Computed values

## Rb2BaO2 (P21/c, #14)
r²SCAN+rVV10 results
field gradient Vzz (Ba): 18.5 ×10²¹ V/m²
field gradient's asymmetry (Ba): 0.45
quadrupole coupling size (Ba): 105 MHz
highest NQR line (Ba): 54.4 MHz

## Ti3Rh2Pd3 (P-62m)
r²SCAN results
field gradient Vzz (Ti): 2.67 ×10²¹ V/m²
field gradient's asymmetry (Ti): 0.42
quadrupole coupling size (Ti): 15.9 MHz
highest NQR line (Ti): 3.36 MHz
field gradient Vzz (Rh): 3.10 ×10²¹ V/m²
field gradient's asymmetry (Rh): 0.00

## U6Fe16Si7C (Fm-3m, #225)
r²SCAN results
field gradient Vzz (C): 0.00 ×10²¹ V/m²

## SrAg3Ga3 (P21/m, #11)
r²SCAN results
field gradient Vzz (Sr): -1.23 ×10²¹ V/m²
field gradient's asymmetry (Sr): 0.94
quadrupole coupling size (Sr): 9.05 MHz
highest NQR line (Sr): 1.39 MHz

## Sr4PtAu (P4/mmm, #123)
r²SCAN results
field gradient Vzz (Sr): -0.40 ×10²¹ V/m²
field gradient's asymmetry (Sr): 0.81
quadrupole coupling size (Sr): 2.92 MHz
highest NQR line (Sr): 0.460 MHz

## Y2HfAlN (P4/mmm, #123)
r²SCAN results
field gradient Vzz (Al): -1.18 ×10²¹ V/m²
field gradient's asymmetry (Al): 0.00
quadrupole coupling size (Al): 4.19 MHz
highest NQR line (Al): 1.26 MHz
field gradient Vzz (N): -1.71 ×10²¹ V/m²
field gradient's asymmetry (N): 0.00

## PtSe2 (Pbca, #61)
r²SCAN+rVV10 results
field gradient Vzz (Se): 34.6 ×10²¹ V/m²
field gradient's asymmetry (Se): 0.67

## K2ZnSiTe4 (I-42m, #121)
r²SCAN+rVV10 results
field gradient Vzz (K): 2.02 ×10²¹ V/m²
field gradient's asymmetry (K): 0.30
quadrupole coupling size (K): 2.94 MHz
highest NQR line (K): 1.49 MHz
field gradient Vzz (Zn): -1.15 ×10²¹ V/m²
field gradient's asymmetry (Zn): 0.00

## Rb3Mg2Br2Cl5 (I4/mmm, #139)
r²SCAN+rVV10 results
field gradient Vzz (Mg): -0.092 ×10²¹ V/m²
field gradient's asymmetry (Mg): 0.00
quadrupole coupling size (Mg): 0.443 MHz
highest NQR line (Mg): 0.133 MHz
field gradient Vzz (Br): 9.54 ×10²¹ V/m²
field gradient's asymmetry (Br): 0.00

## Sr5Ge3F (I4/mcm)
r²SCAN results
field gradient Vzz (F): 0.68 ×10²¹ V/m²
field gradient's asymmetry (F): 0.00

## Ca4Pd3Pt (P4/mmm, #123)
r²SCAN results
field gradient Vzz (Ca): 0.27 ×10²¹ V/m²
field gradient's asymmetry (Ca): 0.90
quadrupole coupling size (Ca): 0.268 MHz
highest NQR line (Ca): 0.052 MHz

## U2O2IBr (P4mm, #99)
r²SCAN+rVV10 results
field gradient Vzz (O): -0.88 ×10²¹ V/m²
field gradient's asymmetry (O): 0.28
quadrupole coupling size (O): 0.544 MHz
highest NQR line (O): 0.161 MHz
field gradient Vzz (I): -1.73 ×10²¹ V/m²
field gradient's asymmetry (I): 0.84